DFT results

Calculations on AuAlTe2 (I-42d) with r2SCAN+rVV10 yield a net magnetic moment of 0.00 μB/formula unit.
With r2SCAN, we obtain for Y4Ni3Ge (Pmm2) a net magnetic moment per formula unit of 0.00 μB.
With r2SCAN, we obtain for the cesium magnesium copper carbide CsMgCuC4 (I-4m2) a total magnetic moment of 0.00 μB per formula unit.
Calculations on the potassium aluminum chromium oxide KAlCr2O8 (R-3) with r2SCAN yield a total spin moment of 0.00 μB/formula unit.
Calculations on the lanthanum nickel hafnium oxide La2NiHfO6 (P21/c) with r2SCAN+U+rVV10 yield a magnetic moment of 0.00 μB per formula unit.
With r2SCAN, we obtain for the potassium cobalt sulfide K2Co3S4 (Ibam) a total spin moment of 0.00 μB/formula unit.
With r2SCAN, we obtain for Ca2NiTeO6 (P21/c) a total magnetic moment of 0.00 μB per formula unit.
Calculations on Sb2(NH3)NHCl12 (P1) with r2SCAN+D4 yield a net magnetic moment of 0.00 μB/formula unit.